DFT results

r²SCAN+rVV10 with HSE06 band edges run on Fm-3m BaF2(110) on Fd-3m La2Zr2O7(110) finished: valence band offset of BaF2 with respect to La2Zr2O7 = -2.49 eV, conduction band offset of BaF2 with respect to La2Zr2O7 = 0.79 eV
r²SCAN+rVV10 with HSE06 band edges run on cubic CaSe(100)/tetragonal BaO2(001) heterostructure finished: valence band offset of CaSe with respect to BaO2 = 1.09 eV, conduction band offset of CaSe with respect to BaO2 = 0.08 eV
r²SCAN+rVV10 with HSE06 band edges run on α-SnWO4(010)/ferroelectric orthorhombic HfO2(210) heterostructure finished: valence band offset of SnWO4 with respect to HfO2 = 2.17 eV, conduction band offset of SnWO4 with respect to HfO2 = -2.09 eV
r²SCAN+rVV10 with HSE06 band edges run on cubic GaAs(110)/zircon-type HfSiO4(101) heterostructure finished: valence band offset of GaAs with respect to HfSiO4 = 2.56 eV, conduction band offset of GaAs with respect to HfSiO4 = -3.42 eV
r²SCAN+rVV10 with HSE06 band edges run on cubic Li2Se(110)/orthorhombic AlInN2(100) [wurtzite (11-20)] heterostructure finished: valence band offset of Li2Se with respect to AlInN2 = 0.144 eV, conduction band offset of Li2Se with respect to AlInN2 = 1.31 eV
r²SCAN+rVV10 with HSE06 band edges run on c-BN(110)/orthorhombic AlGaN2(100) [wurtzite (11-20)] heterostructure finished: valence band offset of BN with respect to AlGaN2 = -0.29 eV, conduction band offset of BN with respect to AlGaN2 = 1.12 eV
r²SCAN+rVV10 with HSE06 band edges run on I41/amd ScPO4(100) on R3m GeTe(11-20) finished: valence band offset of ScPO4 with respect to GeTe = -4.31 eV, conduction band offset of ScPO4 with respect to GeTe = 1.69 eV
r²SCAN+rVV10 with HSE06 band edges run on tetragonal ZnSnP2(100)/cubic ZnS(100) heterostructure, fit 2 (remark: not checked against measurements) finished: valence band offset of ZnSnP2 with respect to ZnS = 1.58 eV, conduction band offset of ZnSnP2 with respect to ZnS = -0.10 eV
r²SCAN+rVV10 with HSE06 band edges run on orthorhombic Sr2Sn(100)/α-SnWO4(010) heterostructure finished: valence band offset of Sr2Sn with respect to SnWO4 = 1.45 eV, conduction band offset of Sr2Sn with respect to SnWO4 = 0.198 eV
r²SCAN+rVV10 with HSE06 band edges run on R-3m NaN3(11-20) on I-42d CuGaS2(101) finished: valence band offset of NaN3 with respect to CuGaS2 = -1.62 eV, conduction band offset of NaN3 with respect to CuGaS2 = 1.43 eV
r²SCAN+rVV10 with HSE06 band edges run on rhombohedral YOF(0001)/monoclinic Ta2O5(110) heterostructure finished: valence band offset of YOF with respect to Ta2O5 = -0.38 eV, conduction band offset of YOF with respect to Ta2O5 = 1.60 eV
r²SCAN+rVV10 with HSE06 band edges run on trigonal MgCl2(0001)/rhombohedral B6As(10-11) heterostructure, fit 3 finished: valence band offset of MgCl2 with respect to B6As = -1.83 eV, conduction band offset of MgCl2 with respect to B6As = 1.79 eV
r²SCAN+rVV10 with HSE06 band edges run on I-4 ZnAl2Te4(100) on F-43m ZnTe(100) finished: valence band offset of ZnAl2Te4 with respect to ZnTe = -0.27 eV, conduction band offset of ZnAl2Te4 with respect to ZnTe = -0.11 eV
r²SCAN+rVV10 with HSE06 band edges run on cubic BaSe(100)/cubic CdTe(110) heterostructure, fit 2 finished: valence band offset of BaSe with respect to CdTe = -0.612 eV, conduction band offset of BaSe with respect to CdTe = 0.764 eV
r²SCAN+rVV10 with HSE06 band edges run on tetragonal InGaAs2(112) [zincblende (110)]/tetragonal InGaP2(100) [zincblende (110)] heterostructure, fit 3 (remark: not checked against measurements) finished: valence band offset of InGaAs2 with respect to InGaP2 = 0.52 eV, conduction band offset of InGaAs2 with respect to InGaP2 = -0.70 eV
r²SCAN+rVV10 with HSE06 band edges run on tetragonal CuInS2(103)/tetragonal Cu2HgGeS4(103) heterostructure finished: valence band offset of CuInS2 with respect to Cu2HgGeS4 = -0.0468 eV, conduction band offset of CuInS2 with respect to Cu2HgGeS4 = 0.0583 eV
r²SCAN+rVV10 with HSE06 band edges run on P63mc CdBr2(0001) [4H polytype] on Fm-3m KCl(110) finished: valence band offset of CdBr2 with respect to KCl = -0.74 eV, conduction band offset of CdBr2 with respect to KCl = -3.44 eV
r²SCAN+rVV10 with HSE06 band edges run on P213 FeSi(110) on P63/mmc BN(0001) finished: valence band offset of FeSi with respect to BN = 1.20 eV, conduction band offset of FeSi with respect to BN = -2.86 eV
r²SCAN+rVV10 with dielectric-dependent hybrid r²SCAN band edges run on tetragonal CdSnAs2(101)/chalcopyrite AgGaTe2(101) heterostructure, fit 2 (remark: this method missed its lab check) finished: valence band offset of CdSnAs2 with respect to AgGaTe2 = 0.28 eV, conduction band offset of CdSnAs2 with respect to AgGaTe2 = -0.68 eV
r²SCAN+rVV10 with HSE06 band edges run on cubic CuBr(110)/cubic InP(100) heterostructure, fit 2 finished: valence band offset of CuBr with respect to InP = 0.714 eV, conduction band offset of CuBr with respect to InP = 1.52 eV
r²SCAN+rVV10 with HSE06 band edges run on monoclinic Cu2GeSe3(010)/orthorhombic GeSe(001) heterostructure finished: valence band offset of Cu2GeSe3 with respect to GeSe = 0.22 eV, conduction band offset of Cu2GeSe3 with respect to GeSe = -0.63 eV
r²SCAN+rVV10 with HSE06 band edges run on cubic Rb2Se(110)/monoclinic Ga2O3(100) heterostructure finished: valence band offset of Rb2Se with respect to Ga2O3 = 2.18 eV, conduction band offset of Rb2Se with respect to Ga2O3 = 0.65 eV
r²SCAN+rVV10 with HSE06 band edges run on P3121 Se(10-10) on P63mc GaN(10-10) finished: valence band offset of Se with respect to GaN = 1.40 eV, conduction band offset of Se with respect to GaN = -0.224 eV
r²SCAN+rVV10 with HSE06 band edges run on Fm-3m KBr(100) on I4/mmm Na4OI2(001) finished: valence band offset of KBr with respect to Na4OI2 = -1.80 eV, conduction band offset of KBr with respect to Na4OI2 = -0.00410 eV